Simulation summary

CaBi2ZrO6 (space group R3) was studied in hybrid DFT (HSE06), where its unit cell volume (hexagonal axes, 30 atoms) equals 457.7 Å³ and its volume per atom equals 15.26 Å³. Within DFT (PBEsol), Pb2HfSnO6 (lead hafnium tin oxide) (space group P4/mmm) is found to have a unit cell volume of 137.0 Å³ and a number of atoms in the cell of 10. B2 RuZr was studied in r2SCAN+SOC, where its unit cell volume (Z = 1) equals 34.64 Å³ and its volume per atom equals 17.32 Å³. intermetallic Sc3ZnAl2 (space group P4/mmm) was studied in r2SCAN+rVV10, where its unit cell volume (6 atoms) equals 113.0 Å³. beta-Mg2Si was studied in AM05, where its unit cell volume equals 253.6 Å³ and its number of formula units Z equals 4. Within r2SCAN+rVV10, NaTaSe2 (space group P-6m2) is found to have a unit cell volume of 80.12 Å³ and a number of atoms in the cell of 4. Within DFT (r2SCAN), Sc8Sb4Se3 (space group C2/m) is found to have a unit cell volume of 723.9 Å³ and a number of atoms in the cell of 30. Pb2IBr2Cl (space group Pmn21) was studied in r2SCAN+rVV10, where its unit cell volume equals 367.6 Å³, its number of formula units Z equals 2 and its volume per atom equals 30.63 Å³. Within MACE-MPA-0 (machine-learned potential), Zr4SnC2Se (space group P-6m2) is found to have a unit cell volume (Z = 1) of 138.4 Å³. Within LAK, spinel ZnGa2O4 (space group Fd-3m) is found to have a unit cell volume (Z = 8) of 595.8 Å³. Nb2AlSiGe (space group Imm2) was studied in BLYP (remark: doubtful: it relaxed to a cell whose proportions differ from the given one's by over 8%), where its unit cell volume equals 172.3 Å³ and its number of formula units Z equals 2. Within optPBE-vdW, intermetallic CaMg2Zn3 (space group P4/mmm) is found to have a unit cell volume (Z = 1) of 121.1 Å³ and a volume per atom of 20.19 Å³. Within DFT (r2SCAN), intermetallic W2Mo2Co (space group Cm) is found to have a unit cell volume of 150.1 Å³ and a number of atoms in the cell of 10. Within r2SCAN+U, FeCrVO7 (iron chromium vanadium oxide) (space group C2/m) is found to have a unit cell volume (40 atoms) of 575.6 Å³ and a volume per atom of 14.39 Å³. Within DFT (LDA), LiAgSnN2 (lithium silver tin nitride) (space group P-4m2) is found to have a unit cell volume of 67.71 Å³ and a number of atoms in the cell of 5. Within MACE-MPA-0 (machine-learned potential), MgCd4Te5 (magnesium cadmium telluride) (space group Imm2) is found to have a unit cell volume of 727.8 Å³ and a number of formula units Z of 2. Within DFT (PBEsol), CaMg3S4 (calcium magnesium sulfide) (space group Pm-3m) is found to have a unit cell volume of 150.4 Å³ and a number of atoms in the cell of 8. Within DFT (PBEsol), KCu2BiCl6 (potassium copper bismuth chloride) (space group R-3) is found to have a unit cell volume (hexagonal axes) of 858.5 Å³ and a number of formula units Z of 3. Within DFT (LDA), PbSn2O3 (lead tin oxide) (space group P4/nmm) is found to have a unit cell volume (12 atoms) of 209.5 Å³ and a volume per atom of 17.46 Å³. NaHTe (space group P21/m) was studied in r2SCAN50+SOC, where its unit cell volume equals 142.9 Å³ and its number of formula units Z equals 2. Within DFT (r2SCAN), MnRhH2 (manganese rhodium hydride) (space group R-3m) is found to have a unit cell volume (hexagonal axes) of 101.0 Å³ and a number of formula units Z of 3. ThIr2Si2 (thorium iridium silicide) (space group P4/nmm) was studied in DFT (r2SCAN), where its unit cell volume equals 173.4 Å³ and its number of formula units Z equals 2. ordered Mg0.125Cd0.125Zn0.75O (space group Cm) was studied in MACE-MPA-0 (machine-learned potential), where its unit cell volume (32 atoms) equals 412.1 Å³. Within r2SCAN+D3(BJ)-ATM, Nb2MoS5Se (space group Cm) is found to have a unit cell volume (18 atoms) of 350.1 Å³. intermetallic Pd9AlSn2 (space group P4/mmm) was studied in DFT (r2SCAN), where its unit cell volume equals 186.2 Å³ and its number of formula units Z equals 1. Within DFT (r2SCAN), AuCu3-type TmTl3 is found to have a unit cell volume (4 atoms) of 103.6 Å³. Within DFT (r2SCAN), trirutile-type Li2TiF6 is found to have a unit cell volume of 189.7 Å³ and a number of formula units Z of 2. ZrPt2Ge3 (space group I4/mmm) was studied in PET-OMat-S (machine-learned potential), where its unit cell volume equals 441.4 Å³ and its number of atoms in the cell equals 24. Pb4ZnS3Se2 (space group I4mm) was studied in DFT (PBEsol), where its unit cell volume (Z = 2) equals 502.7 Å³ and its volume per atom equals 25.13 Å³. Within HISS, bcc Mo is found to have a unit cell volume (2 atoms) of 30.66 Å³. Within SevenNet-0 (machine-learned potential), Rb2SeCl3I3 (space group R3m) (remark: doubtful: it relaxed to a cell whose proportions differ from the given one's by over 8%) is found to have a unit cell volume (hexagonal axes) of 1014 Å³ and a number of atoms in the cell of 27. C3H4N8O4 (space group P-1) was studied in r2SCAN+rVV10, where its unit cell volume equals 389.9 Å³ and its number of atoms in the cell equals 38.